DFT results

At the GGA-PBEsol level, the Mn-Fe-Al-Sn compound Mn2Fe4Al3Sn3 (Imm2) shows a formation energy of -0.1 eV/atom.
At the r²SCAN+rVV10 level, a tetragonal BaTiO3(100)/cuprite Cu2O(110) stack shows a shortest distance across of 1.86 Å.
At the r²SCAN level, Ca2MgAsP (Cmc21) (remark: signs depend on the cell's orientation) shows a Pockels coefficient (r23) of 1.14 pm/V, a Pockels coefficient (r42) of 0.87 pm/V, a Pockels coefficient (r33) of -0.86 pm/V, a Pockels coefficient (r13) of 0.36 pm/V and a Pockels coefficient (r51) of -0.28 pm/V.
According to r²SCAN, In(SeO3)F (P-1) has a gap slope with pressure of 86.7 meV/GPa, a calculated gap slope with log volume of -3.95 eV, a calculated least direct gap slope with log volume of -2.65 eV and a hydrostatic bulk modulus of 45.6 GPa.
According to HSE, cesium copper fluoride (Cs2CuF4) (Cmce) has a calculated least direct gap of 5.33 eV.
According to r²SCAN+rVV10, lithium thallium plutonium bromide (LiTlPuBr6) (P-31c) has a sizes of spin moments (with spin-orbit coupling, Pu) of 3.82 μB and a net spin moment (with spin-orbit coupling) of 3.86 μB per formula unit.
At the r²SCAN with HSE06 band edges level, a substitutional O impurity at the P site (O(P)) in chalcopyrite-type BeSiP2 (in the growth that favours it most) shows a formation energy with Fermi level at valence band top (charge +1) of 1.83 eV, a formation energy with Fermi level at valence band top (charge 0) of 3.26 eV, a formation energy with Fermi level at valence band top (charge -1) of 4.81 eV and a formation energy with Fermi level at valence band top (charge -2) of 7.43 eV.
At the GGA-PBEsol level, CsLiCu2Br4 (I222) shows a bulk modulus of 10 GPa.